r2SCAN meta-GGA predicts that Cs2H6RuTe (Cm, no. 8) has a cell volume of 450.6 Å³ and a number of atoms in the cell of 20. GFN1-xTB (tight binding) predicts that Bi4SSeTe4 (P2/m, no. 10) (remark: doubtful: it relaxed to a cell whose proportions differ from the given one's by over 8%) has a volume of the unit cell of 278.0 Å³ and a number of formula units Z of 1. r2SCAN meta-GGA gives AlGa4P5 (I-4, no. 82) a unit cell volume of 406.4 Å³, a number of formula units Z of 2 and a volume per atom of 20.32 Å³. MACE-MPA-0 (machine-learned potential) predicts that Pb3STe2 (P3m1) has a volume of the conventional unit cell of 497.6 Å³ and a number of formula units Z of 2. r2SCAN meta-GGA predicts that D019 AlLa3 has a unit cell volume of 247.6 Å³, a number of formula units Z of 2 and a volume per atom of 30.95 Å³. MACE-MPA-0+D3(BJ) (machine-learned potential) predicts that trigonal tellurium (P3_221, no. 154) (remark: doubtful: it relaxed to a cell whose proportions differ from the given one's by over 8%) has a volume of the conventional unit cell (3 atoms) of 92.56 Å³ and a volume per atom of 30.85 Å³. r2SCAN meta-GGA predicts that erbium orthoborate (C2/c, no. 15) has a cell volume V of 635.4 Å³ and a number of atoms in the cell of 60. r2SCAN+D3(BJ) predicts that Te2As2S (P-1) has a cell volume V of 282.2 Å³, a number of formula units Z of 2 and a volume per atom of 28.22 Å³. r2SCAN+rVV10 predicts that ClFe2N (Pna2_1, no. 33) has a conventional cell volume of 245.3 Å³ and a number of atoms in the cell of 16. r2SCAN meta-GGA gives Al4Li5Ru2 (R-3m, no. 166) a cell volume V (hexagonal axes) of 476.2 Å³ and a number of formula units Z of 3. GGA-PBEsol gives Ag2PbS4Sn (C2/m, no. 12) a unit cell volume (16 atoms) of 322.9 Å³ and a volume per atom of 20.18 Å³. r2SCAN meta-GGA gives Fe3Sb8Zn (P2/m, no. 10) a unit-cell volume of 263.4 Å³ and a number of formula units Z of 1. r2SCAN meta-GGA gives LiS8VW3 (P6_3/mmc, no. 194) a conventional cell volume (Z = 2) of 470.6 Å³. GGA-PBEsol predicts that HfMnN2 (P3m1, no. 156) has a unit cell volume of 42.83 Å³ and a number of formula units Z of 1. Stillinger-Weber (force field) gives HgTe (F-43m) a unit cell volume of 269.6 Å³, a number of formula units Z of 4 and a volume per atom of 33.70 Å³. SOGGA gives Ti8ZnPt3 (C2/m) a unit cell volume (Z = 2) of 369.1 Å³. MACE-MPA-0 (machine-learned potential) predicts that AlGaNP (R3m, no. 160) has a unit cell volume (hexagonal axes, Z = 3) of 190.7 Å³ and a volume per atom of 15.89 Å³. PET-OMAD-S (machine-learned potential) gives AsGa2P2Sb (Imm2, no. 44) a unit cell volume of 266.8 Å³, a number of formula units Z of 2 and a volume per atom of 22.23 Å³. r2SCAN meta-GGA gives AgGe2Pd8 (C2/m, no. 12) a unit-cell volume of 337.2 Å³ and a number of formula units Z of 2. revPBE gives Mg2Pb (Fm-3m) a volume of the conventional unit cell of 340.3 Å³ and a number of formula units Z of 4. rVV10 predicts that AsClSe (C2/m, no. 12) has a unit cell volume of 304.1 Å³ and a number of atoms in the cell of 12. r2SCAN meta-GGA gives strontium gallate (Pnma, no. 62) a volume of the unit cell of 307.7 Å³, a number of atoms in the cell of 28 and a volume per atom of 10.99 Å³. GGA-PBEsol gives Ge2SSe3Sn2 (Cm, no. 8) a volume of the conventional unit cell of 373.6 Å³, a number of formula units Z of 2 and a volume per atom of 23.35 Å³. DFT-LDA gives CaCu5-type Pt5Sr a unit cell volume (Z = 1) of 108.2 Å³.